{"formula": "ErPt5Al2", "sg": "I4/mmm", "xc": "r²SCAN", "volume of the unit cell [Å³]": 249.4, "number of formula units Z": 2}
{"formula": "SrCdBi2", "sg": "P4/nmm", "xc": "r2SCAN+rVV10", "volume of the conventional unit cell (8 atoms) [Å³]": 247.8, "volume per atom [Å³]": 30.98}
{"formula": "RbHfSe2", "sg": "R-3m", "xc": "r2SCAN+rVV10", "conventional cell volume (hexagonal axes, 12 atoms) [Å³]": 310.1}
{"formula": "NaUF6", "sg": "Fm-3m", "xc": "r2SCAN+rVV10", "cell volume V (Z = 4) [Å³]": 647.4}
{"formula": "Mg2ScTaN4", "sg": "P2/m", "xc": "r²SCAN", "cell volume V (Z = 1) [Å³]": 85.36}
{"formula": "SrLa2TiO6", "sg": "R-3", "xc": "HSE06", "cell volume (hexagonal axes, Z = 3) [Å³]": 440.1}
{"formula": "LaLuO3", "sg": "P3m1", "xc": "r²SCAN", "unit cell volume (Z = 1) [Å³]": 73.02}
{"formula": "TiTa4Mo5", "sg": "P4/mmm", "xc": "r²SCAN", "cell volume V [Å³]": 164.5, "number of formula units Z": 1}
{"formula": "AgZn5", "sg": "Cmmm", "xc": "PBEsol", "volume of the conventional unit cell (12 atoms) [Å³]": 172.6, "volume per atom [Å³]": 14.39}
{"formula": "Cd3ZnS4", "sg": "P-43m", "xc": "PBEsol", "conventional cell volume (8 atoms) [Å³]": 185.6}
{"formula": "Ni2Tc2O7", "sg": "I4_1/amd", "xc": "PBE+U", "cell volume V [Å³]": 497.6, "number of atoms in the cell": 44, "volume per atom [Å³]": 11.31}
{"formula": "CaPdGe2", "sg": "Cmcm", "xc": "PET-MAD-S 1.6 (machine-learned potential)", "cell volume (16 atoms) [Å³]": 301.2}
{"formula": "In5Ga3As8", "sg": "C2/m", "xc": "PBEsol", "conventional cell volume [Å³]": 674.2, "number of formula units Z": 2}
{"formula": "NaLi2LaP2", "sg": "P-3m1", "xc": "LDA", "unit cell volume [Å³]": 108.3, "number of atoms in the cell": 6, "volume per atom [Å³]": 18.05}
{"formula": "ScAlN2", "sg": "R-3m", "xc": "PET-MAD-S 1.6 (machine-learned potential)", "unit cell volume (hexagonal axes) [Å³]": 116.9, "number of formula units Z": 3, "volume per atom [Å³]": 9.745}
{"formula": "NiCu2Zn3", "sg": "P4/mmm", "xc": "BEEF-vdW", "unit-cell volume [Å³]": 78.38, "number of formula units Z": 1}